Calculated properties

WC predicts that In2GaAlSb2AsP (Cm) (remark: doubtful: it includes the strain energy of another functional's geometry) has a ΔH$_{mix}$ relative to In$_{2}$GaAlAs$_{3}$P (Cm) and In$_{2}$GaAlSb$_{3}$P (Cm) of -0.290 meV per atom.